DFT results

A N dopant on a P site in AsP₅ (space group Cm, #8) (2a site, fractional coordinates 0.6, 0, 0.7, growth limit where the defect forms most readily) was studied in r²SCAN+rVV10 with HSE06 band edges, where its E_f(q = 0, EF = E_VBM) equals 1.91 eV, its E_f(q = -1, EF = E_VBM) equals 2.81 eV and its E_f(q = -2, EF = E_VBM) equals 3.49 eV.